Simulation summary

We ran r2SCAN+U and HSE06 on Mg3Co2O7 (space group Cmc21, no. 36) and found that its clamped-ion dielectric permittivity ε(∞) is 7.48, its ionic contribution to the dielectric constant is 9.00, its index of refraction is 2.74, its optical anisotropy Δn is 0.299, its sub-gap reflectivity R is 0.216 and its optical polarizability is 17.9 Å³ per formula unit.

When Au4ZnIn2Sn3 (space group P3m1, no. 156) is calculated with DFT-r2SCAN, the imaginary part of the interband dielectric function at 3 eV is 8.8 and the imaginary part of the interband dielectric function at 5 eV is 4.0.

When Y2Au6Si3 (space group P-62m, no. 189) is calculated with DFT-r2SCAN, the ρ_calc is 11.27 g/cm^3, the signed distance to the hull of all other phases (positive above) is -5 meV/atom, the atomisation energy per atom is 4.45 eV/atom and the DOS at EF is 0.35 per eV per atom.

When CaMgO2 (calcium magnesium oxide) (space group Pmmn, no. 59) is calculated with DFT-HSE06, the calculated bandgap energy is 6.0 eV.